First-principles data

ZnCdTaN3 (Cm) (m/n superlattice, m = 1, n = 1) was studied in r2SCAN, where its mean separation ⟨d⟩ between zinc and its 4 closest neighbors equals 2.091 Å and its mean separation ⟨d⟩ between cadmium and its 4 closest neighbors equals 2.245 Å.